Re6MnB3 (space group P63mc)
functional: PBEsol
energy of formation: -0.28 eV/atom

Zn2Ti2SnO7 (space group No. 63)
functional: r²SCAN
distance to the next valence band: 0.32 eV

manganite (MnO(OH))
functional: r2SCAN+U
mean Bader basin volume (Mn): 8.1 Å³
mean Bader basin volume (O): 12.4 Å³
mean Bader basin volume (H): 1.3 Å³

C14H8O3 (space group No. 15)
functional: r2SCAN+rVV10
electron mass (along b): 2.0 m_e
electron mass (at 13° from a): 2.8 m_e
electron mass (at 13° from the normal to the ab plane): 3.8 m_e

ScAs3O9 (space group No. 9)
functional: r²SCAN
elastic constant (C44): 30.3 GPa
elastic constant (C55): 28.2 GPa
elastic constant (C66): 40.9 GPa
elastic constant (C15): -11.3 GPa
elastic constant (C25): -2.4 GPa
elastic constant (C35): -2.8 GPa

AgAuF6 (space group No. 148)
functional: HSE06 with spin–orbit coupling
undoped Seebeck coefficient (a, 900 K): 228 μV/K
undoped Seebeck coefficient (c, 900 K): 119 μV/K

SrHfWO6 (space group No. 163)
functional: HSE06
calculated least direct gap: 5.11 eV
calculated band gap with spin-orbit coupling: 4.95 eV
calculated least direct gap with spin-orbit coupling: 5.00 eV

Hf2NiAl3 (space group No. 194)
functional: r²SCAN
mean energy of a set of vacancies: 2.27 eV

CaLaPd5Ge2 (space group No. 123)
functional: r²SCAN
mean Bader basin volume (Ca): 13.7 Å³
mean Bader basin volume (La): 18.6 Å³
mean Bader basin volume (Pd): 19.8 Å³
mean Bader basin volume (Ge): 18.4 Å³

Zr3Cu4Si2 (space group P-62m)
functional: r²SCAN
phonon-limited resistivity at 300 K: 76.0 μΩ cm

PtSiS (space group No. 29)
functional: r²SCAN
elastic constant (C11): 325 GPa
elastic constant (C12): 75.9 GPa
elastic constant (C13): 74.8 GPa
elastic constant (C22): 304 GPa
elastic constant (C23): 68.6 GPa
elastic constant (C33): 336 GPa

La5IrGa2 (space group Pbam)
functional: r²SCAN
interband ε2 (3 eV): 9.3
interband ε2 (5 eV): 7.8

ordered Zr0.25Ti0.75N (space group No. 221)
functional: r²SCAN
shear modulus: 183 GPa
Young's modulus: 452 GPa
Poisson ratio: 0.23
density: 5.89 g/cm³
hydrostatic bulk modulus: 282 GPa
universal anisotropy index: 0.16

MgCuAgGa (space group No. 216)
functional: r²SCAN
plasma frequency: 7.96 eV
rms Fermi velocity: 13.5 ×10⁵ m/s
resistivity times mean free path: 10.6 ×10⁻¹⁶ Ω m²

CrN (space group No. 71), (211) face, outermost layer N, subsurface Cr, from the bulk band edges
functional: HSE06
surface electron affinity: 3.97 eV

Mg2TiPt9 (space group No. 123)
functional: r²SCAN
wavelength (dip in reflectance): 390 nm
reflectance (dip in reflectance): 58 %

C18H12N2O2Pt (space group P21/c)
functional: r2SCAN+rVV10
cohesive energy with spin-orbit coupling: 5.44 eV/atom

BaMg2Ga2 (space group No. 139)
functional: r²SCAN
interband ε2 (3 eV): 8.9
interband ε2 (5 eV): 4.3

CaPdAl3 (space group P21/m)
functional: r²SCAN
width of hyperbolic range: 0.00 eV
mean interband ε2 from 800 to 2500 nm: 37

Li2SiO3 (space group No. 36), evaluated at temperature T = 300 K
functional: r²SCAN
cubic forces at classical thermal displacements percent of harmonic: 16
four phonon percent of heat carrying phonons scattering: 7
tunnelling percent of conductivity: 3

C4H10HgS2 (space group No. 15)
functional: r2SCAN+rVV10 shifted to the HSE06 gap
onset of direct absorption at 1 per μm: 4.05 eV
calculated onset above band gap: 0.10 eV
onset of direct absorption at 10 per μm: 5.01 eV
direct absorption at 589 nm: 0.00 per μm
efficiency of an ideal solar cell 0.5 μm thick by direct absorption: 0.0 %

K5Ti4O6F9 (space group P-3m1)
functional: HSE06
volume: 13.3 Å³/atom

HfGa2 (space group No. 65)
functional: TM
remark: doubtful: it includes the strain energy of another functional's geometry
energy of formation: -0.57 eV/atom

NiTi3S6 (space group No. 163)
functional: r²SCAN
vibrational free energy (50 K): 43 meV/atom
vibrational free energy (100 K): 42 meV/atom
vibrational free energy (200 K): 29 meV/atom
vibrational free energy (298 K): 8 meV/atom
vibrational free energy (600 K): -100 meV/atom
vibrational free energy (1000 K): -302 meV/atom